Simulation summary

r²SCAN+rVV10 gives Cs1 Mn1 Se2 in C2/c, monoclinic a nearest-neighbour bond length d(Mn–Se) of 2.39 Å and a nearest-neighbour bond length d(Cs–Se) of 3.68 Å.
r2SCAN predicts that Ag2In2SnS6 in C2/m has a C11 of 107 GPa, a C12 of 37.2 GPa, a C13 of 34.3 GPa, a C22 of 118 GPa, a C23 of 25.9 GPa and a C33 of 80.4 GPa.
a thermal average over PBEsol's bands (fitted to HSE06's, with spin-orbit coupling) gives rock salt barium oxide in Fm3̄m, cubic a valence-band conductivity effective mass based on HSE06 bands of 1.034 m₀.
HSE06 gives Mn2InGa in P4/mmm (remark: doubtful; without LO-TO splitting) a top zone-centre optical mode of 186 cm-1.
r2SCAN gives Ag1 La1 O2 in P6₃/mmc, hexagonal (at a temperature of 300 K) a median mean free path of heat carriers of 110 nm, a median group velocity of heat-carrying phonons of 2.5 km s⁻¹ and a thermal-conductivity-weighted median phonon lifetime of 40 ps.
r2SCAN gives Ag1 Cu1 N2 O2 Sn2 in Pm, monoclinic a calculated density of 5.729 g/cm^3, an average nearest-neighbor distance ⟨dNN⟩ of 1.937 Å, an a-axis lattice constant of 5.444 Å, a lattice constant b of 3.429 Å, a cell length c of 7.302 Å and a lattice angle β of the conventional cell of 94.37 °.
r2SCAN gives B2 TiRu in Pm3̄m, cubic an unscreened Drude plasma frequency ħω_p of 4.73 eV, a lowest plasmon energy ħω_pl of 10.93 eV, an αs (opaque sample) of 44 %, a luminous transmittance T_lum for a 10 nm thin film of 9 % and an interband ε2 averaged over 800–2500 nm of 15.
r2SCAN predicts that Al1 Pt1 Sc1 Si1 in Cmc2₁, orthorhombic has a nearest-neighbour bond length d(Pt–Si) of 2.47 Å, a nearest-neighbour bond length d(Pt–Al) of 2.53 Å and a nearest-neighbour bond length d(Sc–Pt) of 2.76 Å.
r2SCAN predicts that Lu11 O24 Y5 in C2, monoclinic has a bandgap pressure coefficient αP of 18.9 meV/GPa, a calculated dE_g/d ln V of -3.02 eV, a calculated V(∂Eg^dir/∂V) of -3.02 eV and a bulk modulus −V(∂P/∂V) of 160 GPa.
r²SCAN+D3(BJ) gives Br2 C4 F6 Te1 in C2/c, monoclinic (at the lattice parameters of C₄Cl₂F₆Te) an average nearest-neighbor distance ⟨dNN⟩ of 1.586 Å and a mean first-shell distance at the Br site of 2.671 Å.
r²SCAN+rVV10 gives Amm2 BaTiO3(100) on Fm-3m CaF2(110), fit 2 a work of separation per unit area of 1.06 J/m², a minimum atom–atom distance between film and substrate of 1.99 Å and an interface dipole potential step ΔV of 1.55 eV.
r2SCAN gives Ag1 Li3 S2 in Ibam, orthorhombic an avg. Bader charge (Li) of 0.89 e, an avg. Bader charge (Ag) of 0.21 e and an avg. Bader charge (S) of -1.44 e.